First-principles data

Compound & Symmetry & Theory & Result \\
\hline
hexagonal Co3HoB2 & P6/mmm, #191 & r²SCAN & Bader volume averaged over Ho sites 13.6 Å³; Bader volume averaged over Co sites 11.1 Å³; Bader volume averaged over B sites 8.4 Å³ \\
cubic N2H6Cl2 & Pa-3, #205 & r²SCAN+rVV10 & Bader volume averaged over N sites 12.4 Å³; Bader volume averaged over H sites 2.4 Å³; Bader volume averaged over Cl sites 34.6 Å³ \\
rhombohedral Ni17Sc2C3 & R-3m, #166 & r²SCAN & Bader volume averaged over Sc sites 10.6 Å³; Bader volume averaged over Ni sites 11.5 Å³; Bader volume averaged over C sites 9.3 Å³ \\
monoclinic CoZr3Ge3 & C2/m, #12 & r²SCAN & Bader volume averaged over Zr sites 15.1 Å³; Bader volume averaged over Co sites 14.8 Å³; Bader volume averaged over Ge sites 20.6 Å³ \\
trigonal PuScAcO6 & P-31c, #163 & r²SCAN+U & Bader volume averaged over Sc sites 8.5 Å³; Bader volume averaged over Ac sites 23.1 Å³; Bader volume averaged over Pu sites 13.9 Å³; Bader volume averaged over O sites 15.9 Å³ \\
tetragonal PdTi2ZrO & I4/mcm, #140 & r²SCAN & Bader volume averaged over Zr sites 14.3 Å³; Bader volume averaged over Ti sites 11.9 Å³; Bader volume averaged over Pd sites 25.4 Å³; Bader volume averaged over O sites 10.1 Å³ \\
monoclinic SnTiInCl6 & C2, #5 & r²SCAN+U+rVV10 & Bader volume averaged over In sites 31.7 Å³; Bader volume averaged over Ti sites 9.7 Å³; Bader volume averaged over Sn sites 24.6 Å³; Bader volume averaged over Cl sites 30.5 Å³ \\
monoclinic TiZr3Hf2N6 & C2/m, #12 & r²SCAN & Bader volume averaged over Hf sites 10.7 Å³; Bader volume averaged over Zr sites 11.5 Å³; Bader volume averaged over Ti sites 8.7 Å³; Bader volume averaged over N sites 12.3 Å³ \\